HfZrO4 in R-3m
functional: SevenNet-0+D3(BJ) (machine-learned potential)
unit cell volume (hexagonal axes, 36 atoms): 394.4 Å³